{"formula": "MgCu2-type ScAl2", "xc": "r²SCAN", "volume of the unit cell (Z = 8) [Å³]": 431.8}
{"formula": "Cs3RbNa2As2", "sg": "P3m1, trigonal", "xc": "GGA-PBEsol", "unit-cell volume [Å³]": 302.9, "number of atoms in the cell": 8}
{"formula": "BaZnO", "sg": "P4/mmm, tetragonal", "xc": "r²SCAN", "unit cell volume (27 atoms) [Å³]": 546.2, "volume per atom [Å³]": 20.23}
{"formula": "Pt2CuAl", "sg": "P4/mmm, tetragonal", "xc": "r2SCAN+SOC", "cell volume [Å³]": 54.90, "number of formula units Z": 1}
{"formula": "Pb2NiWO6", "sg": "Pnma, orthorhombic", "xc": "r2SCAN+U", "cell volume (Z = 4) [Å³]": 515.2, "volume per atom [Å³]": 12.88}
{"formula": "Ca2Lu3N4", "sg": "R-3m, rhombohedral", "xc": "r²SCAN", "unit-cell volume (hexagonal axes) [Å³]": 443.6, "number of atoms in the cell": 27}
{"formula": "Mg2SSe", "sg": "I41/amd", "xc": "r²SCAN", "volume of the conventional unit cell [Å³]": 303.3, "number of formula units Z": 4}
{"formula": "YRhGa3Ge", "sg": "Cmcm, orthorhombic", "xc": "r²SCAN", "unit-cell volume [Å³]": 430.8, "number of formula units Z": 4}
{"formula": "SiC", "sg": "P-6m2, hexagonal", "xc": "GGA-PBEsol", "volume of the conventional unit cell (Z = 2) [Å³]": 43.59, "volume per atom [Å³]": 10.90}
{"formula": "PrAgAl2", "sg": "R-3m", "xc": "r²SCAN", "unit-cell volume (hexagonal axes) [Å³]": 747.7, "number of formula units Z": 9}
{"formula": "SrTeO3", "sg": "C2/c, monoclinic", "xc": "HSE", "unit cell volume (80 atoms) [Å³]": 1518, "volume per atom [Å³]": 18.97}
{"formula": "CoPtSSe", "sg": "P-6m2, hexagonal", "xc": "MACE-MPA-0 (machine-learned potential)", "remark": "not the ground state", "unit cell volume (Z = 4) [Å³]": 254.6}
{"formula": "TiRu2AgAl2", "sg": "Cmmm, orthorhombic", "xc": "GGA-PBEsol", "volume of the conventional unit cell [Å³]": 170.0, "number of atoms in the cell": 12}
{"formula": "LaLuO3", "sg": "P-6m2, hexagonal", "xc": "r²SCAN", "volume of the conventional unit cell (5 atoms) [Å³]": 99.91, "volume per atom [Å³]": 19.98}
{"formula": "Ag3VTe4", "sg": "P-43m, cubic", "xc": "GGA-PBEsol", "unit cell volume [Å³]": 246.9, "number of formula units Z": 1}
{"formula": "LuLaSn6", "sg": "P4/mmm, tetragonal", "xc": "r²SCAN", "unit-cell volume [Å³]": 210.8, "number of formula units Z": 1}
{"formula": "Nb5CN4", "sg": "R-3m, rhombohedral", "xc": "PET-MAD-S 1.6 (machine-learned potential)", "unit-cell volume (hexagonal axes, Z = 3) [Å³]": 329.6, "volume per atom [Å³]": 10.99}
{"formula": "AgHgPS4", "sg": "I-4, tetragonal", "xc": "GGA-PBEsol", "unit-cell volume (Z = 2) [Å³]": 330.3}
{"formula": "YSi2", "sg": "P6/mmm", "xc": "DFT-LDA", "unit-cell volume (3 atoms) [Å³]": 54.11, "volume per atom [Å³]": 18.04}
{"formula": "RbIn3", "sg": "P4/mmm, tetragonal", "xc": "r²SCAN", "unit cell volume (8 atoms) [Å³]": 356.6}
{"formula": "SnSe", "sg": "P21/m", "xc": "HSE", "volume of the unit cell [Å³]": 109.6, "number of formula units Z": 2}
{"formula": "Sn3GeRuP4", "sg": "P1, triclinic", "xc": "PET-OMat-S (machine-learned potential)", "volume of the conventional unit cell (Z = 1) [Å³]": 193.5}
{"formula": "TiNb4MoSn2", "sg": "P-4m2, tetragonal", "xc": "r²SCAN", "unit-cell volume (Z = 1) [Å³]": 144.7}
{"formula": "C4H5N3Se", "sg": "P-1, triclinic", "xc": "HSE06+D3", "cell volume V (26 atoms) [Å³]": 295.0}
{"formula": "La3Ag6In5", "sg": "Immm", "xc": "r²SCAN", "volume of the unit cell [Å³]": 666.4, "number of atoms in the cell": 28}
{"formula": "Zr2TiN3", "sg": "P-3m1, trigonal", "xc": "GGA-PBEsol", "unit cell volume (6 atoms) [Å³]": 65.81}
{"formula": "CsCl3", "sg": "P4/mmm, tetragonal", "xc": "r²SCAN", "cell volume V (4 atoms) [Å³]": 163.0, "volume per atom [Å³]": 40.76}
{"formula": "KNa2AsO4", "sg": "I-42m, tetragonal", "xc": "r²SCAN", "unit cell volume [Å³]": 237.8, "number of formula units Z": 2}
{"formula": "Zr16AlSi7", "sg": "I422, tetragonal", "xc": "r²SCAN", "conventional cell volume [Å³]": 940.8, "number of atoms in the cell": 48}
{"formula": "Mg2HfZrIr4", "sg": "P4/mmm, tetragonal", "xc": "r2SCANh", "volume of the conventional unit cell [Å³]": 128.0, "number of formula units Z": 1, "volume per atom [Å³]": 16.00}
{"formula": "Rh2Cu3", "sg": "R-3m, rhombohedral", "xc": "r2SCAN+SOC", "unit cell volume (hexagonal axes) [Å³]": 188.5, "number of atoms in the cell": 15}
{"formula": "CaMo2O7", "sg": "Cmc21, orthorhombic", "xc": "r2SCAN+U", "unit cell volume (Z = 4) [Å³]": 503.6}